Calculated properties

Compound; Space group; System; Theory; Remark; Result
rhombohedral Bi2Ge3Te6; R-3m, no. 166; holes; r²SCAN with spin–orbit coupling; The undoped crystal's own electrons and holes change the coefficient by 10 μV/K or more up to 10¹⁸ per cm³ at 300 K, up to 10²⁰ at 600 K and up to 10²⁰ at 900 K, and the second set's often at heavier doping and lower temperature too. Those values hang on the gap, and on giving electrons and holes the same relaxation time. r2SCAN usually makes a gap too narrow. HSE06 gives these bands a gap of 0.19 eV; "Seebeck coefficient at 600 K (doping 1e+18 per cm³) 139 μV/K; Seebeck coefficient at 600 K (doping 1e+19 per cm³) 198 μV/K; Seebeck coefficient at 600 K (doping 1e+20 per cm³) 232 μV/K"
cubic GdMnCo4; F-43m, no. 216; -; PBEsol+DMFT; not the ground state; "largest lasting moment of a d shell in the paramagnet 3.809 μB; largest instantaneous moment of a d shell 3.916 μB"
orthorhombic La2MgZnTe5; Cmc2_1, no. 36; V_Te defect, site 4a at 0 0.29 0.02; DD-RSH-CAM; further charges may be stable; "transition level above valence band (+2/+1) 1.11 eV; transition level below conduction band (+2/+1) 0.29 eV; transition level above valence band (+1/0) 1.28 eV; transition level below conduction band (+1/0) 0.13 eV"
orthorhombic MoCrRh4; Amm2, no. 38; -; r2SCAN; -; "nearest neighbours (Rh–Rh) 2.66 Å; nearest neighbours (Cr–Rh) 2.67 Å; nearest neighbours (Mo–Rh) 2.68 Å"